Simulation summary

Ba2LuBiO6 (space group Fm-3m)
functional: LDA
volume of the unit cell: 596.4 Å³
number of atoms in the cell: 40
volume per atom: 14.91 Å³

LiHg3 (space group P63/mmc)
functional: PET-OMat-S (machine-learned potential)
volume of the unit cell (Z = 2): 180.5 Å³

trigonal Eu2H3Cl (space group P-3m1)
functional: r2SCAN
volume of the unit cell: 94.56 Å³
number of formula units Z: 1
volume per atom: 15.76 Å³

hexagonal Bi3Pb3Au2Ni (space group P-62m)
functional: r2SCAN
volume of the unit cell: 227.0 Å³
number of formula units Z: 1

tetragonal Ag2Re2TaTi2 (space group I4/mmm)
functional: r2SCAN
volume of the unit cell (Z = 2): 224.8 Å³

tetragonal Fe7MnN2 (space group P4/mmm)
functional: PBE
volume of the unit cell (10 atoms): 110.0 Å³
volume per atom: 11.00 Å³

Ti4Ag3O (space group P-3m1)
functional: r2SCAN
volume of the unit cell: 123.0 Å³
number of atoms in the cell: 8

tetragonal Pb3BeS4 (space group I-42m)
functional: HSE06
volume of the unit cell: 461.0 Å³
number of formula units Z: 2
volume per atom: 28.81 Å³

orthorhombic SbTaF8 (space group Cmmm)
functional: PET-MAD-S 1.6+D3(BJ) (machine-learned potential)
volume of the unit cell (Z = 2): 270.1 Å³

orthorhombic TiVAgO4 (space group Cmcm)
functional: PBE+U
volume of the unit cell (28 atoms): 342.7 Å³

tetragonal MnNa2Ge2Se6 (space group I4/mcm)
functional: r2SCAN+rVV10
volume of the unit cell (Z = 4): 1139 Å³
volume per atom: 25.88 Å³

cubic TaLi3Te4 (space group P-43m)
functional: PET-OMat-S (machine-learned potential)
volume of the unit cell: 295.7 Å³
number of formula units Z: 1

tetragonal Ni4La5C4 (space group I-4m2)
functional: r2SCAN
volume of the unit cell: 508.0 Å³
number of formula units Z: 2

monoclinic ZnHgSSe (space group Cm)
functional: PET-MAD-S 1.6+D3(BJ) (machine-learned potential)
volume of the unit cell: 382.0 Å³
number of formula units Z: 4

tetragonal In5AgCu3 (space group I-4m2)
functional: PBEsol
volume of the unit cell: 356.0 Å³
number of atoms in the cell: 18

orthorhombic NbCsO2F2 (space group Amm2)
functional: r2SCAN
volume of the unit cell (12 atoms): 207.6 Å³

tetragonal CaSr2BN3 (space group P4/mmm)
functional: BEEF-vdW
volume of the unit cell: 119.6 Å³
number of atoms in the cell: 7
volume per atom: 17.09 Å³

orthorhombic SnSi3O8 (space group Cmmm)
functional: LDA
volume of the unit cell (24 atoms): 206.6 Å³
volume per atom: 8.610 Å³

orthorhombic Mn4KSbO7 (space group Cmc21)
functional: PBE+U
volume of the unit cell: 732.2 Å³
number of atoms in the cell: 52

rhombohedral MoS2
functional: r2SCAN+D3(BJ)
volume of the unit cell (hexagonal axes, Z = 3): 160.3 Å³

C15b Ni5Hf
functional: PBEsol
volume of the unit cell: 285.8 Å³
number of formula units Z: 4

orthorhombic Pt3MnO6 (space group Cmmm)
functional: r2SCAN+rVV10
remark: not the ground state
volume of the unit cell: 226.1 Å³
number of atoms in the cell: 20

spinel Cr2MnS4
functional: HSE06
volume of the unit cell (56 atoms): 1046 Å³

monoclinic VTi4Th2Ca2RbO16 (space group P21/c)
functional: r2SCAN
volume of the unit cell (52 atoms): 664.6 Å³
volume per atom: 12.78 Å³